r²SCAN gives BaPd₃Sn₂ in P6/mmm an intensity reflection coefficient at 450 nm of 45 %, an intensity reflection coefficient at 550 nm of 54 %, an intensity reflection coefficient at 633 nm of 52 % and an intensity reflection coefficient at 650 nm of 51 %.
r²SCAN gives Hf₂TiIn in P4/mmm a magnitude of e²qQ/h at the Ti site of 20.2 MHz, a position of the highest-frequency peak in the titanium NQR spectrum of 4.32 MHz, a main component V_zz of the EFG tensor at In of -2.52 ×10²¹ V/m², an EFG asymmetry parameter η at the In site of 0.48, a magnitude of e²qQ/h at the In site of 47.1 MHz and a position of the highest-frequency peak in the indium NQR spectrum of 7.70 MHz.
r2SCAN + SOC predicts that ScZrCoNi in F4̄3m has a Co orbital magnetic moment (spin quantization axis along a) of 0.047 Bohr magnetons.
r²SCAN predicts that Cu₃Mo₂O₈(OH)₂ in P1̄ has a constant-volume specific heat capacity at 298 K of 0.543 J/(g K).